DFT results

| compound | space group | functional | result |
|---|---|---|---|
| C$_{24}$H$_{38}$Si$_{2}$ | P$\bar{1}$ | r²SCAN+rVV10 shifted to the HSE06 gap | n (λ = 589 nm, E at 32° to a) 1.62; refractive index n at 47° from [010] (λ = 589 nm) 1.80; refractive index n for 589 nm light polarised at 28° to the c axis 2.03 |
| PbCuCoF$_{6}$ | C2/c | r²SCAN+U shifted to the HSE06 gap | refractive index n for 589 nm light polarised at 44° to the c axis 1.61; n (λ = 589 nm, E at 46° to a) 1.64; refractive index along the b axis at 589 nm 1.65 |
| C$_{8}$H$_{5}$FO$_{4}$ | P2$_{1}$/m | r²SCAN+rVV10 shifted to the HSE06 gap | n (λ = 589 nm, E at 30° to a) 1.46; refractive index n for 589 nm light polarised at 27° to the c axis 1.96; refractive index along the b axis at 589 nm 1.96 |
| Ca$_{2}$AuO$_{2}$Cl | R$\bar{3}$m | r²SCAN shifted to the HSE06 gap with spin–orbit coupling | ordinary refractive index at 589 nm 2.12; n (E ∥ c, λ = 589 nm) 2.02 |
| LiLaNp$_{2}$O$_{8}$ | Cmmm | r²SCAN shifted to the HSE06 gap | refractive index for 589 nm light polarised parallel to the a-axis 2.18; refractive index along the b axis at 589 nm 1.92; n (E ∥ c, λ = 589 nm) 2.28 |
| PdCrTiO$_{6}$ | P4$_{2}$nm | r²SCAN shifted to the HSE06 gap | ordinary refractive index at 589 nm 3.25; n (E ∥ c, λ = 589 nm) 3.67 |
| K$_{2}$IrAgH$_{6}$ | P$\bar{3}$m1 | r²SCAN shifted to the HSE06 gap | ordinary refractive index at 589 nm 1.84; n (E ∥ c, λ = 589 nm) 2.09 |
| SbI3Cl8 | P-1 | r²SCAN+rVV10 shifted to the HSE06 gap | refractive index n at 30° from [010] (λ = 589 nm) 1.87; refractive index n for 589 nm light polarised at 22° to the c axis 2.49; n (λ = 589 nm, E at 40° to a) 2.65 |
| TlAg$_{2}$GaS$_{4}$ | I$\bar{4}$ | r²SCAN shifted to the HSE06 gap | ordinary refractive index at 589 nm 3.13; n (E ∥ c, λ = 589 nm) 3.03 |
| Rb$_{3}$YF$_{6}$ | I4/mmm | r²SCAN shifted to the HSE06 gap | ordinary refractive index at 589 nm 1.38; n (E ∥ c, λ = 589 nm) 1.39 |
| Fe$_{3}$Pa(BO$_{3}$)$_{4}$ | P1 | r²SCAN+U shifted to the HSE06 gap | refractive index n at 51° from [010] (λ = 589 nm) 1.44; refractive index n for 589 nm light polarised at 20° to the c axis 1.98; n (λ = 589 nm, E at 36° to a) 2.11 |
| Rb$_{2}$NdErTe$_{4}$ | P2/m | r²SCAN+rVV10 shifted to the HSE06 gap | refractive index n for 589 nm light polarised normal to (001) 2.59; refractive index for 589 nm light polarised parallel to the a-axis 2.91; refractive index along the b axis at 589 nm 2.91 |
| monoclinic PuSr2Li2N4 | #12 | r²SCAN shifted to the HSE06 gap | refractive index along the b axis at 589 nm 0.75; refractive index n for 589 nm light polarised at 9° to the c axis 2.73; n(589 nm) nearly ⊥ bc 3.06 |
| Ba$_{2}$LuUO$_{6}$ | I4/m | r²SCAN+U shifted to the HSE06 gap | ordinary refractive index at 589 nm 2.04; n (E ∥ c, λ = 589 nm) 2.06 |
| TlY(SO4)2 | C2/m | r²SCAN shifted to the HSE06 gap | n (λ = 589 nm, E at 7° to a) 1.64; refractive index along the b axis at 589 nm 1.64; index of refraction at 589 nm almost perpendicular to the ab-plane 1.66 |
| Bi(NO$_{3}$)(SeO$_{3}$) | C2/c | r²SCAN+rVV10 shifted to the HSE06 gap | n (λ = 589 nm, E at 56° to a) 1.89; refractive index n for 589 nm light polarised at 33° to the c axis 2.04; refractive index along the b axis at 589 nm 2.12 |